Calculated properties

## BiTlS2 (R-3m, no. 166), at 2 GPa
HSE06 results
calculated band gap: 0.5 eV
experiment: BiTlS2 (R-3m) at ambient pressure: band gap = 0.4 eV

## Ag2Cs3Ge2Cl9 (Cm, no. 8)
DD-r²SCANH with spin-orbit coupling results
calculated band gap: 3.3 eV

## Zn2Be2CaP3 (R-3m, no. 166)
r2SCAN results
calculated band gap: 0.0 eV

## α-GeTe (11-20) surface (R3m, no. 160), film thickness 22.9 Å
PBEsol results
calculated band gap: 0.4 eV
experiment: bulk GeTe (R3m): optical gap = 0.8 eV (crystalline, approximate absorption edge, probably Burstein-shifted above the true gap)

## Zr5PbTe3Se (P3m1, no. 156)
r2SCAN results
calculated band gap: 0.0 eV

## YAgS2 (I41md, no. 109)
PBE results
calculated band gap: 0.8 eV

## BeBiCl5 (P21/c, no. 14)
r²SCAN+rVV10 results
calculated band gap: 3.1 eV

## FeBe4Al (F-43m), no spin
r2SCAN results
calculated band gap: 0.0 eV

## MgO (Fm-3m, no. 225)
HSE06@PBE results
calculated band gap: 6.5 eV
experiment: band gap = 7.7 eV (approximate)

## PbLi2F6 (P321, no. 150)
HSEsol results
calculated band gap: 5.8 eV

## HfMgB4 (Immm, no. 71)
r2SCAN results
calculated band gap: 0.0 eV

## ordered Mg0.5Zn0.5S (Pmc21, no. 26)
HSE06 results
calculated band gap: 3.9 eV

## Y2C (R-3m, no. 166), under biaxial strain of +3% in the (0001) plane
LDA results
calculated band gap: 0.0 eV
experiment: unstrained Y2C (R-3m): band gap = 0 eV (metallic, no gap)

## Si3C (P-4m2, no. 115)
revTPSS results
calculated band gap: 0.0 eV

## BPO4 (Cc, no. 9)
PBE0 results
calculated band gap: 9.9 eV

## AlN (F-43m, no. 216)
LAK results
calculated band gap: 4.4 eV
experiment: band gap = 5.34 eV (zinc blende, indirect)

## Tl2Ge2Se3 (R-3m, no. 166)
r2SCAN results
calculated band gap: 0.0 eV

## Bi4Au3Y3 (I-43d, no. 220)
HSE06 results
calculated band gap: 0.7 eV

## orthorhombic NbO5P (Pnma, no. 62)
HSE06 results
calculated band gap: 3.8 eV

## TiCoLi2O4 (P1, no. 1), Cm-ordered
HSE06 results
calculated band gap: 2.7 eV

## Zr2CCl2 (R-3m, no. 166)
vdW-DF3-opt2 results
calculated band gap: 0.0 eV

## RbTe (P-62m)
HSE06 results
calculated band gap: 1.2 eV

## LaNaO2 (I41/amd, no. 141)
HSE06 results
calculated band gap: 4.5 eV

## sphalerite-type CdTe
HSE06 results
calculated band gap: 1.6 eV
experiment: band gap = 1.45 eV (bulk)